Calculated properties

[r²SCAN] hexagonal CaAuBi in P6_3/mmc, hexagonal: unit cell volume (Z = 2) = 164.1 Å³
[GGA-PBE] orthorhombic LaTaSe4 in Cmc2_1, orthorhombic: unit cell volume = 642.8 Å³, number of atoms in the cell = 24, volume per atom = 26.78 Å³
[MACE-MPA-0 (machine-learned potential)] YScAu2Si2 in P3m1: unit cell volume (6 atoms) = 113.7 Å³
[HSE06+D3] rhombohedral SnGe4Te4Se in R3m, rhombohedral: unit cell volume (hexagonal axes) = 786.9 Å³, number of formula units Z = 3